Computed values

HSE06 hybrid DFT predicts that monoclinic HfTaIr2 (space group No. 6) has a volume of the unit cell of 68.00 Å³ and a number of atoms in the cell of 4.

DFT (PBEsol) predicts that tetragonal Sc2PtAl4Ge2 (space group No. 139) has a volume of the unit cell of 318.0 Å³ and a number of atoms in the cell of 18.

GFN1-xTB (tight binding) gives diamond-cubic Ge (space group Fd-3m) a volume of the unit cell (8 atoms) of 195.1 Å³ and a volume per atom of 24.39 Å³.

HSEsol gives L12 YbIn3 a volume of the unit cell of 97.28 Å³, a number of atoms in the cell of 4 and a volume per atom of 24.32 Å³.

r2SCAN meta-GGA predicts that tetragonal MgCdHgZnS4 (space group No. 82) has a volume of the unit cell of 371.8 Å³ and a number of atoms in the cell of 16.

r2SCAN meta-GGA gives rhombohedral YNiAuZn3 (space group No. 160) a volume of the unit cell (hexagonal axes) of 278.6 Å³, a number of atoms in the cell of 18 and a volume per atom of 15.48 Å³.

r2SCAN+rVV10 gives monoclinic TaMo3N2 (space group No. 12) a volume of the unit cell (Z = 4) of 293.3 Å³.

r2SCANh gives CsSb3O4Cl2 (space group P1) a volume of the unit cell of 279.1 Å³ and a number of formula units Z of 1.

HSE06 hybrid DFT gives monoclinic As2Te3 a volume of the unit cell (Z = 4) of 605.0 Å³.

r2SCAN+U gives monoclinic Gd2Ni2O5 (space group No. 11) a volume of the unit cell of 229.5 Å³, a number of formula units Z of 2 and a volume per atom of 12.75 Å³.

SOGGA gives orthorhombic GaAl4P2As3 (space group No. 44) a volume of the unit cell of 433.5 Å³ and a number of atoms in the cell of 20.

r2SCAN meta-GGA gives orthorhombic Ga3PAs2 (space group No. 71) a volume of the unit cell (Z = 2) of 218.3 Å³.

r2SCAN meta-GGA predicts that Li3As4O12 (space group C2/m) has a volume of the unit cell (38 atoms) of 374.7 Å³.

CHGNet 0.3.0 (machine-learned potential) gives Si a volume of the unit cell (8 atoms) of 162.9 Å³.

r2SCAN+U predicts that K2Cu3(SeO3)4 (space group P-1) has a volume of the unit cell of 345.0 Å³ and a number of atoms in the cell of 21.

HSE06 hybrid DFT predicts that orthorhombic Sn2C3Si3 (space group No. 35) has a volume of the unit cell of 249.4 Å³ and a number of formula units Z of 2.